Calculations on Al3B2As5 (I-4m2, No. 119) with DFT (PBEsol) yield a unit cell volume (Z = 2) of 376.5 Å³.